Q: What does r²SCAN give for Ta4CoRh5 in P-1?
A: The orbital-resolved DOS at EF for Ta 5d (eV⁻¹ per Ta atom) is 0.95, the orbital-resolved DOS at EF for Co 3d (eV⁻¹ per Co atom) is 0.60 and the orbital-resolved DOS at EF for Rh 4d (eV⁻¹ per Rh atom) is 0.47.

Task: estimate the r²SCAN result for Hf2MnIr in Fm-3m.
Answer: orbital-resolved DOS at EF for Hf 5d (eV⁻¹ per Hf atom) 0.11, orbital-resolved DOS at EF for Mn 3d (eV⁻¹ per Mn atom) 0.13 and orbital-resolved DOS at EF for Ir 5d (eV⁻¹ per Ir atom) 0.039

Q: What does r²SCAN give for Zr2Te in C2/m?
A: The orbital-resolved DOS at EF for Zr 4d (eV⁻¹ per Zr atom) is 0.66, the orbital-resolved DOS at EF for Te 5s (eV⁻¹ per Te atom) is 0.007 and the orbital-resolved DOS at EF for Te 5p (eV⁻¹ per Te atom) is 0.046.

Task: estimate the r²SCAN+rVV10 result for AgGa4Se7 in Pmn2_1.
Answer: orbital-resolved DOS at EF for Ag 4d (eV⁻¹ per Ag atom) 0.027, orbital-resolved DOS at EF for Ga 4s (eV⁻¹ per Ga atom) 0.002, orbital-resolved DOS at EF for Ga 4p (eV⁻¹ per Ga atom) 0.008 and orbital-resolved DOS at EF for Se 4p (eV⁻¹ per Se atom) 0.094